Calculated properties

r2SCAN shifted to the HSE06 gap gives triclinic Bi1 F15 Zr3 (No. 2) a photon energy at which the direct absorption coefficient reaches 1 μm⁻¹ of 7.02 eV, a computed energy difference ΔE (absorption onset minus band gap) of 0.06 eV, a photon energy at which the direct absorption coefficient reaches 10 μm⁻¹ of 7.44 eV, a coefficient of direct absorption for 589 nm light of 0.00 per μm and a maximum theoretical PV efficiency for a 0.5-micrometer-thick absorber (direct absorption only) of 0.0 %.